Within r²SCAN+U, monoclinic Y2Mn2O5 (No. 12) is found to have a volume of the conventional unit cell (Z = 2) of 261.5 Å³.
Within PET-MAD-S 1.6 (machine-learned potential), tetragonal InAg6Al (No. 123) is found to have a volume of the conventional unit cell of 141.0 Å³ and a number of atoms in the cell of 8.
AlB2-type chromium diboride (No. 191) was studied in r2SCAN (remark: doubtful), where its volume of the conventional unit cell (Z = 1) equals 23.61 Å³.
trigonal SrAg2S2 (No. 164) was studied in r2SCAN, where its volume of the conventional unit cell (5 atoms) equals 111.5 Å³.
Within PBEsol, monoclinic YScSi2O7 (No. 5) is found to have a volume of the conventional unit cell (Z = 2) of 266.8 Å³.
CH3Cl (Cmc21) was studied in r²SCAN+rVV10, where its volume of the conventional unit cell (Z = 4) equals 224.0 Å³.
Ta2IrSi (P42/n) was studied in r2SCAN, where its volume of the conventional unit cell equals 504.0 Å³ and its number of formula units Z equals 8.
InAlGaSbAs2 (C2) was studied in PET-OMAD-S+D3(BJ) (machine-learned potential), where its volume of the conventional unit cell (24 atoms) equals 614.3 Å³.
monoclinic CoNiGeSi (No. 4) was studied in PET-OMat-S (machine-learned potential), where its volume of the conventional unit cell equals 95.62 Å³ and its number of formula units Z equals 2.
Pt6AlIn (I4/mmm) was studied in SG4, where its volume of the conventional unit cell equals 243.2 Å³, its number of formula units Z equals 2 and its volume per atom equals 15.20 Å³.
Within PET-OMAD-S (machine-learned potential), monoclinic Ga5AlN2As4 (No. 8) is found to have a volume of the conventional unit cell of 438.2 Å³ and a number of formula units Z of 2.
monoclinic CdHg3Mg4S2Se6 (No. 8) was studied in HSE06, where its volume of the conventional unit cell equals 862.2 Å³ and its number of formula units Z equals 2.